DFT results

| Compound | Symmetry | Theory | Result |
|---|---|---|---|
| Mg$_{3}$BeFe$_{4}$P$_{16}$O$_{48}$ | P2 | r²SCAN+U | cell volume V 854.6 Å³; number of formula units Z 1 |
| Be$_{2}$NbN$_{3}$ | P6$_{1}$ | r²SCAN | volume of the conventional unit cell (36 atoms) 346.7 Å³ |